Calculations on LaLi2IO6 in No. 148 with DFT-r2SCAN yield an electron effective mass of 1.40 m_e. With MACE-MPA-0 (machine-learned potential), we obtain for a neutral vacancy on the La sublattice (14-fold site) in Zn2CoLa6 in No. 189 (pure-element reservoirs, 27-atom supercell) a formation energy of 1.6 eV. With r2SCAN+rVV10, we obtain for the Ga2AsP(100) [zincblende (110)]/SrZnF4(001) interface, lattice match 2 a work of separation of 0.775 J/m², a shortest distance across of 1.96 Å and an interface dipole of 0.223 eV. With r2SCAN+rVV10, from the Fermi surface, we obtain for SnC in Fm-3m a mean plasma frequency of 6.53 eV. With DFT-r2SCAN, we obtain for SnCoCuS4 in No. 74 an elastic constant (C44) of 60.2 GPa, an elastic constant (C55) of 62.7 GPa and an elastic constant (C66) of 38.4 GPa. Calculations on Pu2H2Br3Cl in No. 156 with r2SCAN+rVV10 yield a mean Bader basin volume (Pu) of 19.2 Å³, a mean Bader basin volume (H) of 7.1 Å³, a mean Bader basin volume (Br) of 33.4 Å³ and a mean Bader basin volume (Cl) of 29.1 Å³. Calculations on Zn4Au3Cu4 in No. 71 with DFT-r2SCAN yield a plasma frequency of 8.16 eV, a rms Fermi velocity of 11.9 ×10⁵ m/s, a resistivity times mean free path of 8.99 ×10⁻¹⁶ Ω m², a lowest plasma frequency of 7.37 eV, a highest plasma frequency of 8.68 eV and a resistivity times mean free path along best axis of 7.75 ×10⁻¹⁶ Ω m². With MACE-MPA-0 (machine-learned potential), we obtain for LuBa2AsO6 in No. 225 a volume of 14 Å³/atom. Calculations on Ru at the Zn position in zincblende zinc selenide in No. 216 with DD-RSH-CAM yield a relaxation energy (hole capture at charge -1) of 0.30 eV, a mean phonon energy (hole capture at charge -1) of 25 meV, a lower bound on the Huang Rhys factor (hole capture at charge -1) of 12.1 and an emission width at 300 K (hole capture at charge -1) of 0.30 eV. Calculations on olivine CoMgSiO4 (600 K) with r2SCAN+U yield a lattice thermal conductivity (a) of 2.7 W/(m K), a lattice thermal conductivity (b) of 4.5 W/(m K) and a lattice thermal conductivity (c) of 5.2 W/(m K). Calculations on Ti on Li's site in ferroelectric LiNbO3 in R3c with r2SCAN with HSE06 band edges (remark: further charges may be stable) yield a unpaired electrons (charge +3) of 0.00, a unpaired electrons (charge +2) of 1 and a unpaired electrons (charge +1) of 2. With DFT-r2SCAN, we obtain for NaAcOCl2 in P4/nmm an electron density of states mass of 1.3 m_e, an effective density of conduction states at 300 K of 3.7e+19 per cm³, a distance to the next conduction band of 0.23 eV, a hole mass of 2.2 m_e, a hole density of states mass of 8.1 m_e and an effective density of valence states at 300 K of 5.7e+20 per cm³. Calculations on Sc3MnAg3S8 (01-12) in No. 166 (outermost layer S, subsurface S and Ag2Sc2 and, on the other side, outermost layer AgMnScS4, subsurface S) with DFT-r2SCAN yield a mean tensile surface stress averaged over directions of 1.3 N/m. With MACE-MPA-0 (machine-learned potential), we obtain for Ga3B4P7 in I-4m2 (at 6 GPa) (remark: without LO-TO splitting) a highest zone-center phonon of 542 cm-1. With DFT-r2SCAN, we obtain for Pt3VY2Ge4 in No. 115 a theoretical band gap with spin-orbit coupling of 0.00 eV. With DFT-PBEsol, we obtain for Ta4Au in I4/m (+1% biaxial strain in the (110) plane) a lowest optical phonon at the zone centre (negative if imaginary) of 99.19 cm⁻¹.